First-principles data

Calculations on CoCa₂O₂Br₂ (Cmce) with r²SCAN+U+rVV10 yield a magnetic moment per formula unit of 0.00 μB.
With LDA, we obtain for the rubidium molybdenum oxide RbMo₂O₆ (Fd-3m) (remark: another spin order may be lower) a total spin moment of 0.81 μB per formula unit.
Calculations on Ca2MnO4 (I41/acd) with PBE+U yield a total spin moment of 0.00 μB/formula unit.
With r2SCAN, we obtain for intermetallic Ti₃WAl₂ (P-3m1) a total spin moment of 0.00 μB per formula unit.
With r2SCAN, we obtain for Nb₆Sc₄CeCaO₂₄ (P-1) a magnetic moment of 0.00 μB/formula unit.
With HSE06, we obtain for intermetallic EuAg₃Ga (I4mm) (remark: doubtful: it relaxed to a cell whose proportions differ from the given one's by over 8%; another spin order may be lower) a magnetic moment per formula unit of 7.19 μB.
Calculations on NiPd (C2/m) with AM05 yield a magnetic moment per formula unit of 1.07 μB.
Calculations on SnHgCu₂Te₂S₂ (P1) with r²SCAN+rVV10 yield a total magnetic moment per formula unit of 0.00 μB.
With PBE, we obtain for Mn3Pd5Ni6As7 (P-6) (remark: another spin order may be lower) a total magnetic moment per formula unit of 5.17 μB.
With r2SCAN, we obtain for the ruthenium boride Ru₂B₃ (R-3m) a total magnetic moment per formula unit of 0.00 μB.
Calculations on Ga₂SiS (I-42d) with r²SCAN+rVV10 yield a total spin moment of 0.00 μB per formula unit.
Calculations on intermetallic Mn₅Ga (Cmmm) with r2SCAN yield a magnetic moment of 0.00 μB/formula unit.
Calculations on the potassium gold bromide KAuBr₂ (I-42m) with r²SCAN+rVV10 yield a net magnetic moment of 0.00 μB per formula unit.
Calculations on rhombohedral bismuth iron oxide (R3c) with LAK yield a total magnetic moment per formula unit of 0.00 μB.
Calculations on BaSrZnGaPO3 (P4/nmm) with HSE06+D3 yield a magnetic moment of 0.00 μB/formula unit.
Calculations on molybdenum oxide dichloride (C2/m) with PBE0 (remark: in its own antiferromagnetic order) yield a total spin moment of 0.00 μB/formula unit.
Calculations on potassium hexafluoroiridate(IV) (P-3m1) with vdW-DF-cx (remark: other calculations of this phase find no net moment) yield a net magnetic moment of 1.00 μB/formula unit.
With r2SCAN, we obtain for CeCuSbF (P4/nmm) a magnetic moment of 0.00 μB per formula unit.
Calculations on SmZnGe (P63/mmc) with PBE (remark: 4f moments left out) yield a magnetic moment of 0.00 μB/formula unit.
Calculations on intermetallic Fe₆AgNi (P-6m2) with vdW-DF-C09 (remark: another spin order may be lower) yield a net magnetic moment of 10.75 μB/formula unit.
With PBEsol+SOC, we obtain for CuSeO3 (P-1) (remark: not the ground state) a magnetic moment per formula unit of 1.00 μB.
With LDA, we obtain for Ga₂CoIr₂FeMn₂ (P-4m2) (remark: another spin order may be lower) a net moment of 7.09 μB/formula unit.
With r2SCAN, we obtain for the copper magnesium indium sulfide Cu₂MgIn₂S₅ (Cm) a net magnetic moment of 0.00 μB per formula unit.
With r2SCAN, we obtain for TaNF (Pmmn) a net moment of 0.00 μB/formula unit.
With r²SCAN+U, we obtain for InCr(BO3)2 (R-3) (remark: the magnetic order is undecided) a total magnetic moment of 3.0 μB/formula unit.
With r2SCAN, we obtain for intermetallic Fe₄Rh₁₅Ir (P4/mmm) a magnetic moment of 0.00 μB/formula unit.
With r²SCAN+rVV10, we obtain for CuYSiSe₄ (I-4) a magnetic moment per formula unit of 0.00 μB.
With r2SCAN, we obtain for CaEu2NbO6 (P21/c) a total spin moment per formula unit of 0.00 μB.
Calculations on KBSe₂ (C2/c) with r²SCAN+rVV10 yield a total spin moment per formula unit of 0.00 μB.
With HSE06, we obtain for intermetallic Co₂Ni₂CuRu₂ (Pm) (remark: another spin order may be lower) a net magnetic moment of 8.54 μB/formula unit.
Calculations on Be2NF (I-42d) with r2SCAN yield a total magnetic moment of 0.00 μB/formula unit.
Calculations on the palladium titanium sulfide PdTiS₂ (P-1) with r²SCAN+rVV10 yield a net magnetic moment of 0.00 μB/formula unit.